Compound, Space group, Functional, Remark, Mean altermagnetic splitting in HSE06 [eV]
orthorhombic ScCu₃O₆, No. 65, a test of r²SCAN+U's magnetic order (no splitting calculated), not an altermagnet, 0.000